{"formula": "hexagonal SrNb6Sn6", "sg": "P6/mmm", "case": "neutral antisite niobium on the tin sublattice (site 3 of 3), pure-element reservoirs, 26-atom supercell", "xc": "MACE-MPA-0 (machine-learned potential)", "formation enthalpy [eV]": 2.15}
{"formula": "tetragonal NaLaO2", "sg": "I41/amd", "xc": "hybrid DFT (HSE06)", "heat of formation [eV/atom]": -2.74}
{"formula": "monoclinic Li2MnF5", "sg": "C2/c", "xc": "r2SCAN+U and HSE06", "static dielectric constant ε0": 7.7}
{"formula": "Pt9CuGa2", "sg": "P4/mmm", "xc": "DFT (r2SCAN)", "bare plasma frequency ωpl [eV]": 4.84, "Fermi-surface rms average of vF [×10⁵ m/s]": 3.87, "interconnect figure of merit ρλ [×10⁻¹⁶ Ω m²]": 9.00, "minimum plasma frequency [eV]": 4.28, "maximum plasma energy ħω_p [eV]": 5.10, "ρ0λ along the best axis [×10⁻¹⁶ Ω m²]": 8.07}
{"formula": "orthorhombic Ti2N2S", "sg": "Cmc21", "case": "+2% [001] uniaxial strain", "xc": "DFT-PBEsol", "strain energy Es [meV atom⁻¹]": 1.625, "σ_uniaxial (tensile > 0) [GPa]": 1.533}
{"formula": "Cu2CdGeSe2S2", "sg": "C2", "xc": "hybrid DFT (HSE06)", "calculated minimum direct energy gap [eV]": 1.20}
{"formula": "monoclinic ZnSc6S5", "sg": "C2/m", "xc": "DFT (r2SCAN)", "bare plasma frequency ωpl [eV]": 3.34, "Fermi-surface rms average of vF [×10⁵ m/s]": 4.75, "interconnect figure of merit ρλ [×10⁻¹⁶ Ω m²]": 21.8, "minimum plasma frequency [eV]": 3.17, "maximum plasma energy ħω_p [eV]": 3.54, "ρ0λ along the best axis [×10⁻¹⁶ Ω m²]": 19.7}
{"formula": "rhombohedral CrAl5", "sg": "R-3c", "xc": "DFT (r2SCAN)", "bare plasma frequency ωpl [eV]": 3.30, "Fermi-surface rms average of vF [×10⁵ m/s]": 4.35, "interconnect figure of merit ρλ [×10⁻¹⁶ Ω m²]": 22.2, "minimum plasma frequency [eV]": 3.08, "maximum plasma energy ħω_p [eV]": 3.71, "ρ0λ along the best axis [×10⁻¹⁶ Ω m²]": 17.6}
{"formula": "orthorhombic AgCO3", "sg": "Cmcm", "case": "(110)-oriented surface", "xc": "DFT (r2SCAN)", "VBM depth below vacuum [eV]": 6.71}
{"formula": "orthorhombic Sc2Cu3", "sg": "Cmce", "xc": "DFT (r2SCAN)", "real part ε1 of the complex permittivity for 633 nm light": -9.0, "Im(ε) at 633 nm": 13}
{"formula": "rhombohedral SrSi(BO3)2", "sg": "R-3", "case": "at T = 300 K", "xc": "DFT (r2SCAN)", "Λ_median of heat-carrying phonons [nm]": 32, "median velocity of the phonons responsible for heat conduction [km/s]": 4.1, "median relaxation time τ of the heat carriers [ps]": 8.8}
{"formula": "La2Zn", "sg": "Cmcm", "xc": "DFT (r2SCAN)", "imaginary part of the interband dielectric function at 0.5 eV": 85, "imaginary part of the interband dielectric function at 0.75 eV": 60, "imaginary part of the interband dielectric function at 1 eV": 39, "imaginary part of the interband dielectric function at 1.25 eV": 38, "imaginary part of the interband dielectric function at 1.5 eV": 35, "imaginary part of the interband dielectric function at 2 eV": 23}
{"formula": "monoclinic Sn(OH)Br", "sg": "C2/m", "case": "Mössbauer hyperfine parameters of 119Sn", "xc": "r2SCAN+rVV10", "δ(Sn) relative to CaSnO3 or SnO2 [mm/s]": 3.77, "Sn quadrupole splitting [mm/s]": 1.30, "principal EFG component Vzz at the Sn site [×10²¹ V/m²]": -15.6, "EFG asymmetry parameter η at the Sn site": 0.22}
{"formula": "triclinic ZnP4O11", "sg": "P-1", "xc": "DFT (r2SCAN)", "B/G": 1.09, "longitudinal sound velocity [km/s]": 5.14, "transverse sound velocity [km/s]": 3.30, "average speed of sound [km/s]": 3.63, "Debye characteristic temperature [K]": 466, "lower limit of lattice thermal conductivity [W/(m K)]": 1.2}
{"formula": "cubic ScFe4P12", "sg": "Im-3", "xc": "DFT (r2SCAN)", "dip position in the reflection spectrum [nm]": 610, "reflectance at the local minimum of the reflection spectrum [%]": 43}
{"formula": "monoclinic FePd2PtNi4", "sg": "P2/m", "xc": "MACE-MPA-0 (machine-learned potential)", "shear sound speed (polycrystalline) [km/s]": 2.686, "Debye temperature (elastic) [K]": 381.3}